[GGA-PBEsol] CoFe (P3̄m1) (remark: not the ground state): volume of the unit cell (4 atoms) = 39.91 Å³, volume per atom = 9.977 Å³
[PET-OMat-S (machine-learned potential)] MnNi5Al4 (P4/mmm): volume of the unit cell (10 atoms) = 120.6 Å³
[GGA-PBEsol] Ti₃NbRu₄ (Pmmm): volume of the unit cell (Z = 1) = 115.8 Å³
[r²SCAN] AgFeS2 (I-4): volume of the unit cell = 332.3 Å³, number of formula units Z = 4
[r²SCAN] TaNbAgNi (P4mm): volume of the unit cell (4 atoms) = 64.12 Å³
[DFT-LDA] InPO₄ (indium phosphate) (I4₁/amd): volume of the unit cell (Z = 4) = 257.2 Å³
[PBE+D3(BJ)] PbZnSSe (P3m1): volume of the unit cell = 201.9 Å³, number of atoms in the cell = 8
[r2SCAN+U] NaYFe₂O₆ (P2₁): volume of the unit cell = 211.2 Å³, number of formula units Z = 2
[r2SCAN+D3(BJ)] SnHfSSe₃ (Pm): volume of the unit cell (Z = 1) = 151.6 Å³
[GGA-PBEsol] Sr₂RhGaN (P4/mmm): volume of the unit cell (Z = 1) = 107.5 Å³
[BLYP] Co3Cu (C2/m): volume of the unit cell (8 atoms) = 93.08 Å³
[r²SCAN] InAlBi₂ (R3̄m): volume of the unit cell (hexagonal axes) = 341.4 Å³, number of formula units Z = 3, volume per atom = 28.45 Å³
[r²SCAN] CaCo2PtO6 (Cmcm): volume of the unit cell = 475.2 Å³, number of formula units Z = 4
[r²SCAN] K2ZnCH6 (Pnma): volume of the unit cell (Z = 4) = 520.8 Å³
[HSE] RbKN2F (C2/m): volume of the unit cell (20 atoms) = 411.3 Å³, volume per atom = 20.57 Å³
[r²SCAN] tetragonal Heusler Rh₂MnSb: volume of the unit cell (8 atoms) = 122.3 Å³
[r2SCAN+rVV10] Sr3CaMn2O6(OH)2 (P1): volume of the unit cell = 191.8 Å³, number of formula units Z = 1
[SevenNet-0 (machine-learned potential)] Ca2IrO4 (Cmmm): volume of the unit cell (14 atoms) = 205.1 Å³
[HSE] CdSnZnO₃ (P2₁/m): volume of the unit cell = 170.2 Å³, number of formula units Z = 2
[GGA-PBEsol] Pd3Te2 (R32): volume of the unit cell (hexagonal axes, Z = 3) = 311.8 Å³
[WC] RuGa₂ (Fddd): volume of the unit cell (Z = 8) = 338.0 Å³
[B3LYP] NaH₃Se₂O₆ (sodium trihydrogen selenite) (P2₁/c): volume of the unit cell (24 atoms) = 317.3 Å³
[MACE-MPA-0+D3(BJ) (machine-learned potential)] WMoSe₄ (P6̄m2): volume of the unit cell (6 atoms) = 122.9 Å³
[GGA-PBEsol] SiGe (R3m): volume of the unit cell (hexagonal axes) = 510.9 Å³, number of formula units Z = 12
[DFT-LDA] defect chalcopyrite cadmium gallium selenide: volume of the unit cell = 343.8 Å³, number of formula units Z = 2
[r2SCAN+rVV10] Tl₃U₃TcS₈ (R3̄m): volume of the unit cell (hexagonal axes, Z = 3) = 1180 Å³
[r²SCAN] LiNbRhIn (F4̄3m): volume of the unit cell (Z = 4) = 251.5 Å³
[GGA-PBE] Cs5GdS4 (I-4): volume of the unit cell = 867.8 Å³, number of atoms in the cell = 20, volume per atom = 43.39 Å³
[r²SCAN] LaAgO₂ (R3̄m): volume of the unit cell (hexagonal axes, Z = 3) = 232.5 Å³
[GGA-PBE] Zr₂ZnGa₇ (Pmmm): volume of the unit cell (10 atoms) = 179.3 Å³
[GFN1-xTB (tight binding)] ω-titanium: volume of the unit cell = 54.79 Å³, number of atoms in the cell = 3
[GGA-PBEsol] cubic lanthanum oxide (Ia3̄): volume of the unit cell = 1436 Å³, number of formula units Z = 16